DFT results

## Ba4PtO6 (#167)
r2SCAN meta-GGA results
electron–LO-phonon coupling constant αe: 5.01
polaron binding energy for electrons: 219 meV
hole Fröhlich parameter αh: 3.75
h⁺ polaron binding energy: 161 meV
polaron effective mass mp* (holes): 3.4 mₑ
effective LO phonon energy ħω_LO: 41 meV

## Ba3Al4O9 (#2)
r2SCAN meta-GGA results
electron–LO-phonon coupling constant αe: 2.78
polaron binding energy for electrons: 138 meV
conduction-band polaron mass: 0.81 mₑ
hole Fröhlich parameter αh: 13.1
effective LO phonon energy ħω_LO: 48 meV